DFT results

r2SCAN+rVV10 run on NbSeO5 (P1) (remark: without LO-TO splitting) finished: top zone-centre optical mode = 985 cm⁻¹